{"formula": "rhombohedral ZrAg", "sg": "R-3m, no. 166", "xc": "PET-MAD-S 1.6 (machine-learned potential)", "cell volume (hexagonal axes, 6 atoms) [Å³]": 122.5}
{"formula": "monoclinic ScGaAl₂N₄", "sg": "Pm, no. 6", "xc": "PBEsol", "cell volume (8 atoms) [Å³]": 92.52, "volume per atom [Å³]": 11.57}
{"formula": "rhombohedral La₄Zn₂Ga", "sg": "R-3m, no. 166", "xc": "r²SCAN", "cell volume (hexagonal axes, 21 atoms) [Å³]": 607.7}
{"formula": "W3Mo2Ni", "sg": "Amm2", "xc": "EAM (force field)", "cell volume [Å³]": 184.1, "number of atoms in the cell": 12}
{"formula": "PdPtSe2", "sg": "Pmmm", "xc": "r²SCAN", "cell volume (Z = 1) [Å³]": 87.12}
{"formula": "Pt2CuAl", "sg": "Cmmm", "xc": "HISS", "cell volume [Å³]": 109.7, "number of formula units Z": 2, "volume per atom [Å³]": 13.72}
{"formula": "hexagonal Zr₅BSb₃", "sg": "P6₃/mcm, no. 193", "xc": "r2SCAN+rVV10", "cell volume [Å³]": 358.0, "number of formula units Z": 2}
{"formula": "Pd2P", "sg": "Pa-3", "xc": "r²SCAN", "cell volume [Å³]": 189.7, "number of formula units Z": 4}
{"formula": "cubic MgRh₇H₂", "sg": "Fm-3m, no. 225", "xc": "r²SCAN", "cell volume (40 atoms) [Å³]": 464.8}
{"formula": "tetragonal ordered GaAs₀.₈Sb₀.₂", "sg": "I-4m2, no. 119", "xc": "PBEsol", "cell volume (20 atoms) [Å³]": 475.7, "volume per atom [Å³]": 23.78}
{"formula": "rhombohedral SrBiSe₂", "sg": "R-3m, no. 166", "xc": "r2SCAN+rVV10", "cell volume (hexagonal axes) [Å³]": 353.8, "number of formula units Z": 3}
{"formula": "trigonal KAgTiBr₆", "sg": "P-31c, no. 163", "xc": "r2SCAN+rVV10", "cell volume (Z = 2) [Å³]": 568.4, "volume per atom [Å³]": 31.58}
{"formula": "CuAu-ordered Ga₀.₅Al₀.₅N", "xc": "PBEsol", "cell volume (4 atoms) [Å³]": 44.29, "volume per atom [Å³]": 11.07}
{"formula": "orthorhombic Ti₄AuAg", "sg": "Cmmm, no. 65", "xc": "PBEsol", "cell volume [Å³]": 198.6, "number of formula units Z": 2, "volume per atom [Å³]": 16.55}
{"formula": "rock-salt gallium nitride", "sg": "Fm-3m, no. 225", "xc": "OFR2", "cell volume (8 atoms) [Å³]": 75.28}
{"formula": "gamma-sodium ferrite", "xc": "r2SCAN+U", "cell volume [Å³]": 222.2, "number of formula units Z": 4}
{"formula": "hexagonal Pt₂PbGa₂", "sg": "P6₃/mmc, no. 194", "xc": "r²SCAN", "cell volume (Z = 2) [Å³]": 194.0}
{"formula": "trigonal InGa₃NSb₃", "sg": "P3m1, no. 156", "xc": "SevenNet-0 (machine-learned potential)", "cell volume [Å³]": 216.4, "number of atoms in the cell": 8}
{"formula": "Al2GeO5", "sg": "Cmcm", "xc": "r²SCAN", "cell volume (32 atoms) [Å³]": 315.4}
{"formula": "alpha-germanium selenide", "sg": "Pnma, no. 62", "xc": "LDA", "cell volume (Z = 4) [Å³]": 173.2}
{"formula": "monoclinic Po₂As₂Se", "sg": "C2/m, no. 12", "xc": "rev-vdW-DF2", "cell volume (10 atoms) [Å³]": 279.9}
{"formula": "Rb2PbHgO4", "sg": "C2", "xc": "r²SCAN", "cell volume [Å³]": 315.7, "number of atoms in the cell": 16}
{"formula": "orthorhombic La-123", "xc": "PBE", "cell volume [Å³]": 185.9, "number of atoms in the cell": 13, "volume per atom [Å³]": 14.30}
{"formula": "Nd5CuBi3", "sg": "P63/mcm", "xc": "r2SCAN+rVV10", "cell volume (Z = 2) [Å³]": 520.7}
{"formula": "rutile titanium dioxide", "sg": "P4₂/mnm, no. 136", "xc": "PBE", "cell volume (6 atoms) [Å³]": 64.15}
{"formula": "tetragonal thallium indium ditelluride (TlInTe₂)", "sg": "I-4m2, no. 119", "xc": "r²SCAN", "cell volume [Å³]": 286.0, "number of formula units Z": 2, "volume per atom [Å³]": 35.75}
{"formula": "InAl4GaN6", "sg": "P3m1", "xc": "LDA", "cell volume [Å³]": 134.1, "number of atoms in the cell": 12}
{"formula": "C14 Laves phase NbFe2", "sg": "P63/mmc", "xc": "AM05", "cell volume (Z = 4) [Å³]": 147.6}
{"formula": "orthorhombic Zn₂Ge₂PAs₃", "sg": "Fmm2, no. 42", "xc": "r²SCAN", "cell volume [Å³]": 698.4, "number of formula units Z": 4}
{"formula": "rhombohedral Na₂SrGeS₄", "sg": "R3c, no. 161", "xc": "OFR2", "cell volume (hexagonal axes) [Å³]": 3266, "number of formula units Z": 18}
{"formula": "hexagonal Mn₃Sn", "sg": "P6₃/mmc, no. 194", "xc": "r²SCAN", "cell volume [Å³]": 134.5, "number of formula units Z": 2}
{"formula": "trigonal Cu₅Pb₂Sn₄", "sg": "P-3m1, no. 164", "xc": "r2SCAN+rVV10", "cell volume [Å³]": 222.5, "number of atoms in the cell": 11}